DFT results

orthorhombic YbCl₂ (ytterbium(II) chloride) (Pbca, no. 61); r2SCANh; calculated bandgap 2.51 eV
tetragonal Al₃CuP₂Se₂ (P4̄m2, no. 115); r2SCAN + spin-orbit coupling (remark: The undoped crystal's own electrons and holes change the coefficient by 10 μV/K or more up to 10¹⁸ per cm³ at 900 K, and the second set's often at heavier doping and lower temperature too. Those values hang on the gap, and on giving electrons and holes the same relaxation time. r2SCAN usually makes a gap too narrow. HSE06 gives these bands a gap of 1.87 eV); undoped Seebeck coefficient α at 600 K (scattering rate ∝ DOS) -976 uV/K; undoped Seebeck coefficient α at 900 K (scattering rate ∝ DOS) -660 uV/K
InSiTe (R-3m), F on Te's site; HSE; transition level (+1/-1) above Ev 0.69 eV; transition level (+1/-1) below Ec 0.21 eV
orthorhombic InAg₂Ca₆ (Immm, no. 71); r²SCAN (remark: metallic, and in good metals electrons carry most of the heat); K/G 1.78; compressional wave velocity 3.83 km/s; transverse sound velocity 2.17 km/s; vm 2.42 km/s; characteristic Debye temperature Θ 228 K; minimum lattice thermal conductivity 0.46 W/m-K
ZnInGaS4 (I-4), on the lattice of ZnInGaSe4; PET-OMAD-S (machine-learned potential); wavenumber of the lowest-lying optical phonon at the Brillouin zone centre (negative if imaginary) 88.75 cm⁻¹
cubic MoSBr (F4̄3m, no. 216), temperature: 900, bands: hse06, carriers: electrons, doping: 19; phonons at Γ and the response to a field (r2SCAN); static dielectric constant used in AMSET 8.2; ħω_po 22 meV
tetragonal Zn₄RuSc₂ (P4/nmm, no. 129); r²SCAN; unscreened free-carrier plasma energy ħω_p 1.83 eV; lowest bare plasma energy over all polarisations 1.72 eV; lowest plasmon frequency 14.57 eV; solar-weighted absorptance of an optically thick sample 43 %; daylight transmittance of a 10 nm film 19 %; energy width ΔE of the hyperbolic window 0.00 eV
hexagonal Al₉Cu₂Sr (P6/mmm, no. 191); GGA-PBEsol; wavenumber of the lowest-lying optical phonon at the Brillouin zone centre (negative if imaginary) -63.17 cm⁻¹